[r²SCAN+rVV10] BL Ta2AgS4: normal traction–separation stiffness = 76.9 GPa/nm, interlayer shear force constant per unit area = 11.8 GPa/nm, vertical gap between the layers' outermost atomic centres = 3.035 Å